Crystal; Symmetry; System; lab value; Functional; Remark; Result
trigonal CsKSn2Sb2; P3m1, No. 156; -; -; r2SCAN+rVV10; -; "hole effective mass in the ab plane 0.83 m_e; mh* (∥ c) 0.14 m_e"
crystalline CdW/a-ZrO2; -; -; -; DFT (r2SCAN); "a learned potential made the glass; this method failed its lab check"; effective work function of the metal on the dielectric 3.648 eV
orthorhombic AgSbS2; Pnma, No. 62; -; -; r2SCAN+rVV10; -; "closest Sb–S contact distance 2.44 Å; closest Ag–S contact distance 2.50 Å"
Ba2PmUO6; Fm-3m; -; -; r2SCAN+U shifted to the HSE06 gap; 4f levels left out; "refractive index in the long-wavelength limit 1.98; high-frequency relative permittivity 3.90; real refractive index (589 nm) 2.01; Abbe number 36; direct optical absorption onset E_onset at 1 μm⁻¹ 5.45 eV; calculated absorption onset relative to the band gap 1.47 eV"
tetragonal BaTiO3; P4mm; -; smallest direct gap 3.05 eV (tetragonal, single crystal, 298 K, from k^2 extrapolation, optical absorption edge), band gap 3.1 eV (undoped, approximate), density 6.02 g/cm³ (tetragonal, calculated from crystal structure); hybrid DFT (HSE06); -; "calculated smallest direct band-gap energy Eg,dir 3.89 eV; bandgap calculated with spin–orbit coupling (SOC) 3.37 eV; crystal density 6.00 g/cm³; E_hull (compound itself excluded from the hull) -26 meV/atom"
trigonal RbScMnCl6; P312, No. 149; -; -; DFT (r2SCAN); -; net magnetic moment μ 0.56 μ_B/atom
tetragonal RhCo3Ag3Pt; P-4m2, No. 115; -; -; BEEF-vdW; doubtful: it includes the strain energy of another functional's geometry; formation energy from the elements 0.33 eV per atom
LiSc8(NH)(NH2)3F20; P1; -; -; DFT (r2SCAN); -; formation energy from the elements -3.09 eV per atom
alpha-TiAu; -; -3% (110) biaxial strain; -; TM; -; calculated bandgap 0.00 eV
cubic Rh7Pd; Fm-3m, No. 225; -; -; DFT (r2SCAN); -; "reflectance (λ = 450 nm) 77 %; reflectance (λ = 550 nm) 82 %; reflectance (λ = 633 nm) 83 %; reflectance (λ = 650 nm) 83 %"
orthorhombic Mg2Si; Pnma, No. 62; -; "Mg2Si (Fm-3m): shear modulus 47.6 GPa (Voigt average from measured stiffnesses); Mg2Si (antifluorite, Fm-3m): Young's modulus 120 GPa"; DFT (r2SCAN); -; "modulus of elasticity in shear 32 GPa; tensile modulus 81 GPa"
tetragonal Y2Ti2O5Se2; I4/mmm, No. 139; -; -; HSE06 with spin–orbit coupling; -; "intrinsic carrier concentration ni at T = 600 K 2e+15 cm^-3; intrinsic carrier concentration ni at T = 900 K 1.5e+17 cm^-3"
tetragonal GdTe2; P4/nmm, No. 129; -; -; r2SCAN+rVV10; -; "Gd-site Vzz -4.84 ×10²¹ V/m²; Gd quadrupolar asymmetry parameter ηQ 0.01; magnitude of the Gd quadrupole coupling constant 149 MHz; highest nuclear quadrupole resonance frequency of gadolinium 74.3 MHz"
cubic Laves phase LaAl2; -; aluminum-site tin (Sn_Al), 1 out of 32; -; hybrid DFT (HSE06); -; DOS within ~0.4 eV of EF 0.436 states/eV per atom
Na2Ba4W2O11; Amm2; -; -; DFT (r2SCAN); -; electron effective mass m* 2.30 m_e
AlInP2(112) (P-4m2) [zincblende (110)]/MoSe2(0001) (P63/mmc) heterointerface; -; -; -; r2SCAN+rVV10 with HSE06 band edges; -; "valence band step from MoSe2 to AlInP2 -0.460 eV; conduction band step from MoSe2 to AlInP2 0.326 eV"
monoclinic La6CuTe5; C2/m, No. 12; -; -; r2SCAN+rVV10; -; "La 5d partial density of states at the Fermi level per eV per La atom 0.80; La 4f partial density of states at the Fermi level per eV per La atom 0.12; Cu 3d partial density of states at the Fermi level per eV per Cu atom 0.078; Te 5s partial density of states at the Fermi level per eV per Te atom 0.005; Te 5p partial density of states at the Fermi level per eV per Te atom 0.086"
orthorhombic CuCrHfS4(001); Imma, No. 74; outermost layer Hf2S4, subsurface Cu, from the bulk band edges; -; hybrid DFT (HSE06); -; conduction band minimum below the vacuum level 4.75 eV
monoclinic Sr5S4Se; C2/m, No. 12; -; -; PET-OMat-S (machine-learned potential); -; cell volume per atom 28.5 Å³/atom
monoclinic NaCa4F10; C2/m, No. 12; -; -; DFT (r2SCAN); -; net magnetic moment μ 0.07 μ_B/atom
ZrPtCu4; F-43m; -; -; DFT (r2SCAN); -; "plasma frequency 2.6 eV; root mean square electron velocity on the Fermi surface 0.41 ×10⁶ m/s; ω_log 14 meV; coupling-weighted RMS phonon energy 17 meV; EPC constant λ × second moment of the phonon energy ⟨ω²⟩ 38 meV²; λ-weighted median phonon energy 14 meV"
cubic Tc6Ru2H; Fm-3m, No. 225; -; -; DFT (r2SCAN); -; "crystal density 11.42 g/cm³; E_hull (compound itself excluded from the hull) 103 meV/atom; cohesive energy 5.79 eV per atom; density of states at the Fermi level 0.78 per eV per atom"
orthorhombic CaLaRhGa; Amm2, No. 38; -; -; DFT (r2SCAN); -; "abs. cross section per particle volume (small sphere in water, 400–700 nm) 19 μm²/μm³; abs. cross section per particle volume (small sphere in water, 700–1350 nm) 6.1 μm²/μm³"
Ca3YS4; Cmmm; -; -; DFT (r2SCAN); -; ρλ along the worst axis 31.3 ×10⁻¹⁶ Ω m²
orthorhombic Sn3SiO; Cmcm, No. 63; -; -; MACE-MPA-0 (machine-learned potential); doubtful: it relaxed to a cell whose proportions differ from the given one's by over 8%; lowest zone-center optical phonon frequency (negative if imaginary) -227.7 cm^-1
Rb2IrBr5Cl; I4mm; -; -; DFT (r2SCAN); -; spin-wave bandwidth 135 meV
monoclinic CeTb2YN4; P2/m, No. 10; -; -; hybrid DFT (HSE06); 4f moments left out; magnitude of the largest Ce magnetic moment within atomic spheres 0.10 Bohr magnetons
tetragonal CsTl2FeCl5; I4/mcm, No. 140; -; -; hybrid DFT (HSE06); -; calculated bandgap 3.50 eV
orthorhombic Ti3MoSi2; Cmmm, No. 65; -; -; MS1; doubtful: it includes the strain energy of another functional's geometry; formation energy from the elements -0.49 eV per atom
Co3GeSb5; P2/m; -; -; DFT (r2SCAN); -; net magnetic moment μ 0.03 μ_B/atom
Ba3SrO4; Cmmm; -; -; DFT (r2SCAN); -; "barium 5p occupation number per atom 5.9; occupied Ba 5p band center relative to the valence band maximum -11.04 eV; oxygen 2p occupation number per atom 5.4; occupied O 2p band center relative to the valence band maximum -1.03 eV"
monoclinic Ca3Al2P4; C2/c, No. 15; aluminum-on-phosphorus antisite defect (Al_P), 8f site at (0.11, 0.33, 0.48); -; hybrid DFT (HSE06); further charges may be stable; "(+/0) donor level above the valence band 0.64 eV; (+/0) donor level below the conduction band 1.29 eV; (0/-) acceptor level above the valence band 0.98 eV; (0/-) acceptor level below the conduction band 0.95 eV; (-/2-) double acceptor level above the valence band 1.52 eV; (-/2-) double acceptor level below the conduction band 0.41 eV"